r²SCAN+rVV10 predicts that PbS [Cmcm] has a volume of the unit cell of 206.4 Å³ and a number of formula units Z of 4.

r²SCAN predicts that rhombohedral Ba$_{2}$NF [R$\bar{3}$m, no. 166] has a volume of the unit cell (hexagonal axes, 12 atoms) of 275.3 Å³.

PBEsol gives orthorhombic Zn$_{2}$SnSe$_{2}$Te [Imm2, no. 44] a volume of the unit cell (12 atoms) of 267.2 Å³.

r²SCAN predicts that SnSiF6 [Fm-3m] has a volume of the unit cell of 548.8 Å³, a number of formula units Z of 4 and a volume per atom of 17.15 Å³.